{"compound": "orthorhombic Pd6Au5As", "space_group": "Immm", "method": "r²SCAN", "absorption of a small sphere in water (400 to 700 nm) [μm²/μm³]": 20, "absorption of a small sphere in water (700 to 1350 nm) [μm²/μm³]": 4.5}